Formula  Space group  Method  Result
AuSn  Pnma  HISS  unit cell volume 172.4 Å³; number of formula units Z 4; volume per atom 21.54 Å³
Sr3PbSe4  I4/mmm  r²SCAN+rVV10  unit cell volume (Z = 2) 481.1 Å³
C15 NbCo2  Fd-3m  PET-MAD-S 1.6 (machine-learned potential)  unit cell volume (24 atoms) 296.6 Å³
CaNiMoO6  P-1  r²SCAN+U  unit cell volume (72 atoms) 898.6 Å³; volume per atom 12.48 Å³
NbMoRuCo  F-43m  SevenNet-0 (machine-learned potential)  unit cell volume (16 atoms) 235.1 Å³
MgNiC2  P4/nmm  PBEsol  unit cell volume (8 atoms) 81.57 Å³
TiRhCuSi2  I-4m2  PBEsol  unit cell volume 137.9 Å³; number of formula units Z 2
NbPt2Al5  I4/mmm  PBEsol  unit cell volume 243.0 Å³; number of atoms in the cell 16; volume per atom 15.19 Å³
Mn4FeIr  P-1  r²SCAN  unit cell volume 81.78 Å³; number of atoms in the cell 6
RaRhCuH6  P213  r²SCAN  unit cell volume (Z = 4) 428.0 Å³; volume per atom 11.89 Å³
InGa3Se4  P3m1  LDA  unit cell volume 196.0 Å³; number of atoms in the cell 8
LaSc3S6  P21/m  r²SCAN  unit cell volume 424.0 Å³; number of formula units Z 2
Tl3Ce2US6  C2/m  r²SCAN+rVV10  unit cell volume 667.7 Å³; number of formula units Z 2; volume per atom 27.82 Å³
antiperovskite Fe3ZnC  -  PET-OMat-S (machine-learned potential)  unit cell volume 53.20 Å³; number of atoms in the cell 5
Na6LaLuAs4  C2/m  PBEsol  unit cell volume (Z = 2) 541.1 Å³
C8H8O4F2  P-1  r²SCAN+rVV10  unit cell volume 196.2 Å³; number of atoms in the cell 22